Simulation summary

Within HSE, La2PdPtO6 [C2/m] is found to have a computed bandgap energy of 2.3 eV.